Calculated properties

Q: What does DFT-PBEsol give for ordered MgSn0.5Ge0.5O3 in R3?
A: The conventional cell volume (hexagonal axes) is 315.8 Å³ and the number of atoms in the cell is 30.

Task: estimate the DFT (r2SCAN) result for HgCuAgGeTe4 in I-4.
Answer: cell volume 485.8 Å³ and number of atoms in the cell 16

Q: What does GFN1-xTB (tight binding) give for TaSi4C3Ge2 in R3m?
A: The unit cell volume (hexagonal axes, Z = 3) is 435.5 Å³.

Task: estimate the DFT (r2SCAN) result for AlNaGe2O6 clinopyroxene.
Answer: volume of the unit cell (Z = 4) 442.4 Å³

Q: What does mBEEF give for Y2BiO2 in I4/mmm?
A: The unit-cell volume (10 atoms) is 202.9 Å³.

Q: What does SG4 give for ZrLa2CaO6 in R-3?
A: The unit-cell volume (hexagonal axes, 30 atoms) is 440.9 Å³ and the volume per atom is 14.70 Å³.

Q: What does DFT (r2SCAN) give for Rh2Ta in Cmmm?
A: The volume of the unit cell is 178.6 Å³ and the number of formula units Z is 4.

Task: estimate the DFT (r2SCAN) result for ordered Hf0.5Ti0.5Si in Pmmm.
Answer: cell volume V (4 atoms) 63.48 Å³

Task: estimate the DFT (r2SCAN) result for Ca3Rh2Ga4 in C2/m.
Answer: cell volume V 377.5 Å³ and number of atoms in the cell 18

Q: What does DFT-PBEsol give for NbTaS5 in Amm2?
A: The unit cell volume (14 atoms) is 333.6 Å³.

Task: estimate the GFN1-xTB (tight binding) result for In5P2As3 in R3m.
Answer: cell volume V (hexagonal axes) 822.9 Å³ and number of formula units Z 3

Task: estimate the PBE+D3(BJ) result for Ga5Al3Se6S2 in P3m1.
Answer: unit cell volume 381.3 Å³ and number of atoms in the cell 16